Simulation summary

Al<sub>2</sub>TeO<sub>6</sub> (R3, no. 146) / HSE / computed least direct gap: 4.89 eV
CrNaO<sub>2</sub> (I4<sub>1</sub>/amd, no. 141) / r²SCAN+U+rVV10 / computed least direct gap: 2.36 eV